Compound & Symmetry & Case & Method & Remark & Magnetic moment [μB per atom] \\
\hline
TiIrSiO$_6$ & P4$_2$nm & - & r2SCAN+U & - & 0.00 \\
ScS$_2$ & C2/m & - & r2SCAN & - & 0.00 \\
Tb$_3$IrTe$_2$ & C2/m & - & r2SCAN & 4f moments left out & 0.00 \\
MnPt3Ni12 & P4/mmm & - & HISS & - & 0.95 \\
Cu$_3$Sn$_2$O$_5$ & P2$_1$/c & - & r2SCAN+rVV10 & - & 0.00 \\
Li$_2$CoO$_2$F & P$\bar{3}$m1 & - & r2SCAN+U & - & 0.00 \\
CoSbO$_2$(PO$_4$) & P2$_1$/c & - & r2SCAN+U+rVV10 & the magnetic order is undecided & 0.33 \\
ScSbMn$_2$O$_6$ & R3 & - & PBEsol & not the ground state & 1.00 \\
ZnSbP & P4$_1$2$_1$2 & - & r2SCAN & - & 0.00 \\
V$_3$CS$_3$ & P2$_1$/m & - & r2SCAN & - & 0.00 \\
MgTiW(PO$_4$)$_3$ & Cc & - & r2SCAN+U & - & 0.06 \\
Mn$_2$Fe$_3$In$_3$ & Pmmm & - & r2SCAN & - & 1.89 \\
LaFe5P3 & P4mm & - & r2SCAN & - & 0.80 \\
Ti$_6$ZnC & R$\bar{3}$ & - & r2SCAN & - & 0.18 \\
Ag2CdZnF8 & P-1 & - & r2SCAN & - & 0.00 \\
Er$_2$LuC$_2$ & Fddd & - & r2SCAN & 4f moments left out; the magnetic order is undecided & 0.20 \\
SmAu4Al6 & I4/mmm & - & r2SCAN & 4f moments left out & 0.00 \\
Ba$_3$SnN & P4/mmm & - & r2SCAN & the magnetic order is undecided & 0.17 \\
cubic Cs₄AcPa₃O₁₂ & Im3̄m, cubic & - & r2SCAN & - & 0.07 \\
RbH$_3$P$_2$O$_6$ & P$\bar{1}$ & - & r2SCAN+rVV10 & - & 0.00 \\
Rb$_2$YNpTe$_4$ & P2/m & - & r2SCAN+rVV10 & - & 0.00 \\
Zr$_2$Mn$_3$Ge & C2/m & - & r2SCAN & - & 0.28 \\
TlLa$_2$NiO$_6$ & P2$_1$/c & - & r2SCAN+U & - & 0.10 \\
FeRu$_2$Ga & Fm$\bar{3}$m & P = 6 GPa & LDA & - & 0.69 \\